Computed values

PET-MAD-S 1.6 (machine-learned potential) run on Cr2GaC MAX phase (P63/mmc) finished: volume of the conventional unit cell (Z = 2) = 86.84 Å³
GGA-PBE run on HfZrSi4 (Pmma) finished: cell volume V = 199.6 Å³, number of atoms in the cell = 12